DFT results

Cu9Ag2AlNi3 [Cm, monoclinic] / DFT-PBEsol / unit cell volume: 361.9 Å³ / number of formula units Z: 2
Ga3In2As3P2 [R3m, rhombohedral] / DFT (LDA) / unit cell volume (hexagonal axes): 695.3 Å³ / number of atoms in the cell: 30 / volume per atom: 23.18 Å³
ScInN2 [P4/mmm] / DFT-PBE / unit cell volume: 49.11 Å³ / number of atoms in the cell: 4
Cu9Au2Al [P-3m1, trigonal] / DFT-r2SCAN / unit cell volume (12 atoms): 153.3 Å³
NiCuCo4Ru6 [P3m1, trigonal] / DFT-r2SCAN / unit cell volume (Z = 1): 149.3 Å³
Sn2PdAg [P-3m1, trigonal] / DFT-PBEsol / unit cell volume: 83.94 Å³ / number of formula units Z: 1 / volume per atom: 20.99 Å³
RhSrO3 [P6_3/mmc, hexagonal] / DFT-HSE06 / unit cell volume (Z = 2): 130.3 Å³
Pd7Pt2 [P-31m, trigonal] / MACE-MPA-0 (machine-learned potential) / unit cell volume: 139.1 Å³ / number of formula units Z: 1
Co4MoTa5 [P4/mmm, tetragonal] / MACE-MPA-0 (machine-learned potential) / unit cell volume (Z = 1): 147.6 Å³
Au2Cl3F [C2, monoclinic] / HSE06+D3(BJ) / unit cell volume: 268.9 Å³ / number of formula units Z: 2
Pd7Cu [Fmmm] / DFT-PBEsol / unit cell volume (32 atoms): 454.7 Å³ / volume per atom: 14.21 Å³
HfNbN2 [C2/m] / PET-OMAD-S (machine-learned potential) / unit cell volume: 270.0 Å³ / number of atoms in the cell: 24
RhCoFe4 [F-43m, cubic] / DFT-r2SCAN / unit cell volume: 300.7 Å³ / number of atoms in the cell: 24
Al2Ru2Ge [I4/mmm, tetragonal] / DFT-r2SCAN / unit cell volume: 136.7 Å³ / number of atoms in the cell: 10
NiPd2PtGe4 [Pm, monoclinic] / DFT-PBEsol / unit cell volume (8 atoms): 122.0 Å³
CuCo2Ta [Fm-3m, cubic] / DFT-PBEsol / unit cell volume (Z = 4): 192.3 Å³ / volume per atom: 12.02 Å³
scheelite-type MoSrO4 [I4_1/a, tetragonal] / DFT-r2SCAN / unit cell volume (24 atoms): 350.9 Å³
Ga2Nb2Ta [P4/mbm, tetragonal] / DFT-r2SCAN / unit cell volume (10 atoms): 166.2 Å³
SnNbTa [I4mm, tetragonal] / DFT-r2SCAN / unit cell volume (Z = 2): 114.3 Å³ / volume per atom: 19.05 Å³
Pd3Cs4Se2Br6 [C2/m, monoclinic] / r2SCAN+rVV10 / unit cell volume (60 atoms): 2078 Å³
AgCu2MgO2(SeO4)2 [P1] / DFT-r2SCAN / unit cell volume: 213.3 Å³ / number of atoms in the cell: 16 / volume per atom: 13.33 Å³
Ag2Sb [C2/c, monoclinic] / SevenNet-l3i5 (machine-learned potential) (remark: doubtful: it relaxed to a cell whose proportions differ from the given one's by over 8%) / unit cell volume (Z = 4): 253.3 Å³
LaHg2 [P6/mmm] / DFT-PBEsol / unit cell volume (3 atoms): 75.61 Å³
FrCsH2O2 [Cm] / DFT-HSE06 / unit cell volume: 241.9 Å³ / number of atoms in the cell: 12
AuTaTiB [Cmcm, orthorhombic] / DFT-r2SCAN / unit cell volume (Z = 4): 222.7 Å³
CoRu3Mo2 [Cm, monoclinic] / DFT-r2SCAN / unit cell volume (12 atoms): 165.8 Å³
TlAuS [Pmma] / DFT-r2SCAN / unit cell volume: 161.9 Å³ / number of formula units Z: 2
AgAlO2 [P63/mmc] / WC / unit cell volume: 88.80 Å³ / number of formula units Z: 2 / volume per atom: 11.10 Å³
Pd2Se3 [Pmmn] / r2SCAN+rVV10 / unit cell volume: 237.2 Å³ / number of atoms in the cell: 10
InLiRu4Nb2 [P4/mmm, tetragonal] / PET-MAD-S 1.6 (machine-learned potential) / unit cell volume: 120.8 Å³ / number of atoms in the cell: 8
MoMn2Al5 [I4/mmm] / HSEsol (remark: doubtful) / unit cell volume (16 atoms): 230.7 Å³
V2Nb2Ta [Cmcm, orthorhombic] / DFT-r2SCAN / unit cell volume: 323.9 Å³ / number of formula units Z: 4 / volume per atom: 16.19 Å³